DFT results

At the r²SCAN level, Ca2Rh5SnSi2 in P4/mbm shows an ε″ (interband, 3 eV) of 9.8 and an ε″ (interband, 5 eV) of 7.7. At the r2SCAN with HSE06 band edges level, the interface between NbSi2 and Ga2AsP(110) (remark: this method failed a lab check: a barrier's change between two contacts on one III–V crystal; this method failed a lab check: a barrier's change between two nitrides or other such compounds on Si or Ge) shows an electron Schottky barrier of 0.92 eV and a hole Schottky barrier of 0.89 eV. According to HSE06, KAuAl2O4 in P-3m1 (2 + 2 superlattice) has a computed energy band gap of 1.56 eV. At the r²SCAN level, orthorhombic Sc6Li2CdGa3 in Immm shows a formation energy from the elements of -0.44 eV per atom. At the r²SCAN level, La2TeO6 in P21/c shows a formation energy from the elements of -2.70 eV per atom. At the HSE06 level, Ac2TiN3H in Immm shows a computed energy band gap of 0.86 eV. According to r2SCAN+U+rVV10, triclinic Cu2Cr3F21 in P-1 (remark: the magnetic order is undecided) has a largest atomic magnetic moment of 1.18 Bohr magnetons, a net magnetization of 0.03 T and an energy of the lowest non-ferromagnetic order relative to the ferromagnetic state of -36 meV per magnetic atom. At the r2SCAN+SOC level, tetragonal Sr2AuZn4Al3 in P-4m2 shows a DOS within ~0.4 eV of EF of 0.403 states/eV per atom.